{"compound": "MnOs", "space_group": "Pm-3m", "method": "r2SCAN", "volume of the unit cell (Z = 1) [Å³]": 26.90}
{"compound": "Tl6VI8", "space_group": "Fm-3m", "method": "r2SCAN+U+rVV10", "volume of the unit cell [Å³]": 2606, "number of formula units Z": 4, "volume per atom [Å³]": 43.44}
{"compound": "B35 iron monogermanide", "method": "BEEF-vdW", "volume of the unit cell (Z = 3) [Å³]": 88.56, "volume per atom [Å³]": 14.76}
{"compound": "cassiterite (tin(IV) oxide)", "method": "LDA", "volume of the unit cell [Å³]": 73.14, "number of formula units Z": 2}
{"compound": "Cs2MnF6", "space_group": "Fm-3m", "method": "PBE", "volume of the unit cell (Z = 4) [Å³]": 769.7, "volume per atom [Å³]": 21.38}
{"compound": "Mg6ZnAl", "space_group": "Amm2", "method": "r2SCAN", "volume of the unit cell [Å³]": 325.2, "number of atoms in the cell": 16}
{"compound": "Hf5Ta2SnC6Sb", "space_group": "R3m", "method": "r2SCAN", "volume of the unit cell (hexagonal axes) [Å³]": 677.7, "number of atoms in the cell": 45}
{"compound": "BaCu2As2", "space_group": "P4/mmm", "method": "PET-MAD-S 1.6 (machine-learned potential)", "volume of the unit cell [Å³]": 104.5, "number of atoms in the cell": 5}
{"compound": "Ti4Te5", "space_group": "P-1", "method": "r2SCAN+rVV10", "volume of the unit cell [Å³]": 443.2, "number of atoms in the cell": 18}
{"compound": "RuNbS4", "space_group": "P-6m2", "method": "rVV10", "volume of the unit cell (6 atoms) [Å³]": 114.6}
{"compound": "Fe3Co", "space_group": "Cmmm", "method": "EAM (force field)", "volume of the unit cell [Å³]": 92.38, "number of formula units Z": 2}
{"compound": "MgCdZnS3", "space_group": "Cm", "method": "PET-OMAD-S (machine-learned potential)", "volume of the unit cell [Å³]": 264.5, "number of atoms in the cell": 12}
{"compound": "AcCuO2", "space_group": "R-3m", "method": "r2SCAN", "volume of the unit cell (hexagonal axes) [Å³]": 237.2, "number of atoms in the cell": 12, "volume per atom [Å³]": 19.77}
{"compound": "Ba2ZrTiO6", "space_group": "P4/mmm", "method": "PBE", "volume of the unit cell [Å³]": 140.9, "number of formula units Z": 1}
{"compound": "hexagonal MnNiGa", "space_group": "P63/mmc", "method": "r2SCAN", "volume of the unit cell (6 atoms) [Å³]": 77.70, "volume per atom [Å³]": 12.95}
{"compound": "dibarium nitride (Ba2N)", "space_group": "R-3m", "method": "SOGGA", "volume of the unit cell (hexagonal axes, Z = 3) [Å³]": 295.7}